When cubic BAs [F-43m, No. 216] is calculated with DFT-PBE, the orientation-averaged linear thermal expansion coefficient α<sub>L</sub>(300 K) is 4.346 10⁻⁶/K, the Grüneisen constant γ at 300 K is 0.836, the C<sub>p</sub>(300 K) is 34.82 J/(mol K) and the entropy at 298.15 K is 32.04 J/(mol K). In experiments on it, the linear thermal expansion coefficient is 3.85 10⁻⁶/K (cubic, X-ray diffraction), the Grüneisen parameter is 0.82 (cubic), the heat capacity is 32.382 J/(mol K) (298.15 K) and the standard entropy is 31.5 J/(mol K) (298 K).

When K [Im-3m] is calculated with DFT (LDA) (remark: doubtful), the orientation-averaged linear thermal expansion coefficient α<sub>L</sub>(300 K) is 55.23 10⁻⁶/K, the Grüneisen constant γ at 300 K is 1.207, the C<sub>p</sub>(300 K) is 26.80 J/(mol K) and the entropy at 298.15 K is 59.97 J/(mol K). Experiment gives it a linear thermal expansion coefficient of 84 10⁻⁶/K (A2 (bcc), 273 to 323 K), a Grüneisen parameter of 1.34 (bcc), a heat capacity of 29.6 J/(mol K) (bcc, 293 K) and a standard entropy of 64 J/(mol K) (Na type (bcc), 298 K).

We ran PET-OMAD-S (machine-learned potential) on B1 MgSe and found that its orientation-averaged linear thermal expansion coefficient α<sub>L</sub>(300 K) is 19.66 10⁻⁶/K, its Grüneisen constant γ at 300 K is 1.922, its C<sub>p</sub>(300 K) is 48.74 J/(mol K) and its entropy at 298.15 K is 67.28 J/(mol K). In the lab, it shows a heat capacity of 47.98 J/(mol K) (rock salt, 298 K) and a standard entropy of 62.76 J/(mol K) (rock salt, 298 K).

We ran DFT-PBEsol on ZnTe and found that its orientation-averaged linear thermal expansion coefficient α<sub>L</sub>(300 K) is 7.843 10⁻⁶/K, its Grüneisen constant γ at 300 K is 0.835, its C<sub>p</sub>(300 K) is 48.36 J/(mol K) and its entropy at 298.15 K is 81.96 J/(mol K). When it is measured, the linear thermal expansion coefficient is 8.2 10⁻⁶/K (300 K), the Grüneisen parameter is 0.07 (zincblende, low-temperature limit, from thermal expansion), the heat capacity is 49.7 J/(mol K) (zincblende, 298 K) and the standard entropy is 77.8 J/(mol K) (zincblende, 298 K).

We ran PET-OMAD-S (machine-learned potential) on delafossite CuAlO2 [R-3m] and found that its orientation-averaged linear thermal expansion coefficient α<sub>L</sub>(300 K) is 6.547 10⁻⁶/K, its Grüneisen constant γ at 300 K is 1.128, its C<sub>p</sub>(300 K) is 71.92 J/(mol K) and its entropy at 298.15 K is 67.84 J/(mol K). Measurements on CuAlO2 (R-3m) find a linear thermal expansion coefficient of 4.1 10⁻⁶/K (delafossite, along c) and a standard entropy of 67 J/(mol K) (298 K).

We ran DFT-PBEsol on Pt4TeS3 [I-42m] and found that its orientation-averaged linear thermal expansion coefficient α<sub>L</sub>(300 K) is 2.552 10⁻⁶/K, its Grüneisen constant γ at 300 K is 0.482, its C<sub>p</sub>(300 K) is 179.68 J/(mol K) and its entropy at 298.15 K is 257.52 J/(mol K).

When defect chalcopyrite CdAl<sub>2</sub>S<sub>4</sub> [I-4, No. 82] is calculated with DFT-PBEsol, the orientation-averaged linear thermal expansion coefficient α<sub>L</sub>(300 K) is 6.973 10⁻⁶/K, the Grüneisen constant γ at 300 K is 0.528, the C<sub>p</sub>(300 K) is 151.41 J/(mol K) and the entropy at 298.15 K is 190.47 J/(mol K).

When B2 LiAg is calculated with DFT-PBEsol, the orientation-averaged linear thermal expansion coefficient α<sub>L</sub>(300 K) is 30.64 10⁻⁶/K, the Grüneisen constant γ at 300 K is 1.918, the C<sub>p</sub>(300 K) is 47.18 J/(mol K) and the entropy at 298.15 K is 66.84 J/(mol K).